Simulation summary

We ran DFT-r2SCAN on trigonal Ti6CN (space group P-31c, #163) and found that its root-mean-square displacement of titanium along the c axis at 298 K is 0.071 Å, its rms displacement of Ti perpendicular to c at 298 K is 0.073 Å, its root-mean-square displacement of carbon along the c axis at 298 K is 0.068 Å, its rms displacement of C perpendicular to c at 298 K is 0.080 Å, its root-mean-square displacement of nitrogen along the c axis at 298 K is 0.067 Å and its rms displacement of N perpendicular to c at 298 K is 0.075 Å.
When orthorhombic PtMgCa (space group Pnma, #62) is calculated with DFT-r2SCAN, the RMS atomic displacement (Pt, a axis, 298 K) is 0.093 Å, the rms vibrational amplitude of Pt in the b direction at 298 K is 0.092 Å and the root-mean-square displacement of platinum along the c axis at 298 K is 0.096 Å.
We ran r²SCAN+rVV10 on orthorhombic ordered Cd0.5Zn0.5Te0.5Se0.5 (space group I212121, #24) and found that its RMS atomic displacement (Cd, a axis, 298 K) is 0.138 Å, its rms vibrational amplitude of Cd in the b direction at 298 K is 0.139 Å, its root-mean-square displacement of cadmium along the c axis at 298 K is 0.143 Å, its RMS atomic displacement (Zn, a axis, 298 K) is 0.130 Å, its rms vibrational amplitude of Zn in the b direction at 298 K is 0.130 Å and its root-mean-square displacement of zinc along the c axis at 298 K is 0.126 Å.
We ran DFT-r2SCAN on orthorhombic Zn2Ca (space group Imma, #74) and found that its RMS atomic displacement (Ca, a axis, 298 K) is 0.108 Å, its rms vibrational amplitude of Ca in the b direction at 298 K is 0.106 Å, its root-mean-square displacement of calcium along the c axis at 298 K is 0.109 Å, its RMS atomic displacement (Zn, a axis, 298 K) is 0.103 Å, its rms vibrational amplitude of Zn in the b direction at 298 K is 0.122 Å and its root-mean-square displacement of zinc along the c axis at 298 K is 0.108 Å.
We ran DFT-r2SCAN on orthorhombic LiP5 (space group Pna21, #33) and found that its RMS atomic displacement (Li, a axis, 298 K) is 0.154 Å, its rms vibrational amplitude of Li in the b direction at 298 K is 0.337 Å, its root-mean-square displacement of lithium along the c axis at 298 K is 0.239 Å, its RMS atomic displacement (P, a axis, 298 K) is 0.098 Å, its rms vibrational amplitude of P in the b direction at 298 K is 0.109 Å and its root-mean-square displacement of phosphorus along the c axis at 298 K is 0.104 Å.
When trigonal InYTeO6 (space group P-31c, #163) is calculated with DFT-r2SCAN, the root-mean-square displacement of oxygen along the c axis at 298 K is 0.084 Å and the rms displacement of O perpendicular to c at 298 K is 0.078 Å.
When orthorhombic NiZrGe (space group Pnma, #62) is calculated with DFT-r2SCAN, the RMS atomic displacement (Ge, a axis, 298 K) is 0.066 Å, the rms vibrational amplitude of Ge in the b direction at 298 K is 0.062 Å and the root-mean-square displacement of germanium along the c axis at 298 K is 0.072 Å.
When Na3TlBr6 (space group P21/c) is calculated with r²SCAN+rVV10, the RMS atomic displacement (Na, a axis, 298 K) is 0.203 Å, the rms vibrational amplitude of Na in the b direction at 298 K is 0.172 Å, the root-mean-square displacement of sodium along the c axis at 298 K is 0.241 Å, the RMS atomic displacement (Tl, a axis, 298 K) is 0.147 Å, the rms vibrational amplitude of Tl in the b direction at 298 K is 0.135 Å and the root-mean-square displacement of thallium along the c axis at 298 K is 0.149 Å.